DFT results

compound  space group  case  functional  Os isomer shift relative to a ¹⁸⁹Ir source [mm/s]
OsKP  P4/nmm, No. 129  189Os Mössbauer spectrum  r2SCAN+rVV10  0.45